First-principles data

When Pm-3m ZrRh3(110) on P-4m2 AlGaAs2(100) [zincblende (110)] is calculated with r2SCAN+rVV10 with HSE06 band edges (remark: this method failed a lab check: a barrier's change between two metals on one substrate), the electron barrier height is 0.93 eV and the hole barrier height is 0.82 eV.
We ran r2SCAN+U on MnSO3 (R-3) (at 600 K) and found that its frequency at 50% cumulative lattice thermal conductivity is 53 1/cm and its frequency at 90% cumulative lattice thermal conductivity is 153 1/cm.
When Gd8O8Sn3 (C2/m, no. 12) is calculated with r²SCAN (remark: metallic, and in good metals electrons carry most of the heat), the ratio of bulk modulus to shear modulus is 2.01, the longitudinal wave speed cL is 4.42 km s⁻¹, the transverse acoustic velocity is 2.42 km s⁻¹, the vm is 2.70 km s⁻¹, the Debye temperature θD is 297 K and the minimum lattice contribution to the thermal conductivity is 0.71 W m-1 K-1.
We ran r²SCAN on Mo3NbW2 (Imma, no. 74) and found that its mean atoms-in-molecules (AIM) charge on Nb is 0.62 e, its mean atoms-in-molecules (AIM) charge on W is -0.23 e and its mean atoms-in-molecules (AIM) charge on Mo is -0.05 e.
We ran r2SCAN+rVV10 with HSE06 band edges on R-3m BaGeF6(10-10) on Fm-3m PbTe(100) and found that its VBO (film relative to the substrate) is -5.98 eV and its CBO (film relative to the substrate) is 2.19 eV.
We ran r²SCAN on C14 NdRe2 and found that its Nd 5d partial density of states at the Fermi level per eV per Nd atom is 0.33 and its Re 5d partial density of states at the Fermi level per eV per Re atom is 0.85.
When IrV9 (C2/m, no. 12) is calculated with r²SCAN, the mean V Bader volume is 12.2 Å³ and the mean Ir Bader volume is 22.5 Å³.
When AlKTe2 (R3, no. 146) is calculated with r2SCAN+rVV10, the G is 5 GPa and the elastic modulus (E) is 13 GPa.
We ran MACE-MPA-0 (machine-learned potential) on BiO12Y6 (R-3, no. 148) (-0.8% uniaxial strain along [0001]) and found that its lowest zone-center optical phonon frequency (negative if imaginary) is 107.8 1/cm.
We ran r2SCAN+U on BaCo4O12Sb2 (I4/m, no. 87) (at 300 K) and found that its frequency at 50% cumulative lattice thermal conductivity is 71 1/cm and its frequency at 90% cumulative lattice thermal conductivity is 250 1/cm.
When Ag2HgS2Se2Si (Fmm2, no. 42) is calculated with r²SCAN, the V/N is 24.1 Å^3/atom.
We ran HSE on the complex formed by a La dopant on a Zr site and a La dopant on a Zr site in m-O2Zr and found that its total spin moment for q = -2 is 0 μB.